Computed values

At the r2SCAN level, Fe5O8 in F-43m, #216 shows a conventional cell volume of 577.2 Å³ and a number of atoms in the cell of 52. At the r2SCAN+rVV10 level, Sn3BiSbSe6 in P312, #149 shows a cell volume V of 316.0 Å³ and a number of formula units Z of 1. At the PBEsol level, Pa2Ir3Al9 in Cmcm, #63 shows a unit-cell volume (Z = 4) of 925.1 Å³. At the LDA level, CuHg2InTe4 in I-42m, #121 shows a unit cell volume (16 atoms) of 494.6 Å³. At the r2SCAN level, NiAuSn6 in R-3, #148 shows a unit cell volume (hexagonal axes, Z = 3) of 575.6 Å³ and a volume per atom of 23.98 Å³. At the r2SCAN+rVV10 level, BiAuSc2O6 in Ibca, #73 shows a cell volume (80 atoms) of 1069 Å³. According to PET-OMat-S (machine-learned potential), ZrTi2N3 in I4/mmm, #139 has a unit cell volume (Z = 2) of 127.3 Å³ and a volume per atom of 10.61 Å³. At the r2SCAN+rVV10 level, CsCeHgTe3 in Cmcm, #63 shows a volume of the unit cell of 920.9 Å³, a number of atoms in the cell of 24 and a volume per atom of 38.37 Å³. At the r2SCAN+rVV10 level, AgPtSe2 in P-3, #147 shows a conventional cell volume (Z = 20) of 1607 Å³. At the PBEsol level, Ni4Au2Sn7 in C2/m, #12 shows a unit cell volume of 494.3 Å³ and a number of formula units Z of 2. According to r2SCAN+rVV10, RuSn in Pm-3m has a cell volume (Z = 1) of 32.87 Å³. According to HSE06, wurtzite ZnTe in P63mc has a unit cell volume of 115.9 Å³ and a number of formula units Z of 2. According to r2SCAN+rVV10, PoS in Cccm has a unit-cell volume of 229.6 Å³ and a number of formula units Z of 4. According to EAM (force field), Mg5Au in R32, #155 has a unit cell volume (hexagonal axes, Z = 3) of 382.7 Å³ and a volume per atom of 21.26 Å³. According to revM06, Ca2C in Fm-3m, #225 has a unit-cell volume of 249.8 Å³ and a number of atoms in the cell of 12. According to PBEsol, CdAlGaTe4 in I-4, #82 has a conventional cell volume of 442.6 Å³ and a number of formula units Z of 2.